According to vdW-DF-cx, monoclinic Sr$_{8}$K$_{2}$Te$_{9}$ (space group No. 10) has a unit cell volume of 748.8 Å³, a number of atoms in the cell of 19 and a volume per atom of 39.41 Å³.

At the r2SCAN+rVV10 level, orthorhombic In$_{2}$SrLiBr$_{5}$ (space group No. 36) shows a cell volume V of 1125 Å³, a number of formula units Z of 4 and a volume per atom of 31.25 Å³.

According to r2SCAN+U+rVV10, Bi2FePdO6 (space group P1) has a unit-cell volume (Z = 2) of 257.0 Å³.

According to r2SCAN, D022 Al$_{3}$Nb has a conventional cell volume of 126.1 Å³ and a number of formula units Z of 2.